| crystal | symmetry | functional | result |
|---|---|---|---|
| B2 CuZr | - | PW91 | cell volume V (Z = 1) 34.53 Å³ |
| Pb6S3SeTe2 | C2/m | PET-OMAD-S (machine-learned potential) | cell volume V 687.4 Å³; number of atoms in the cell 24 |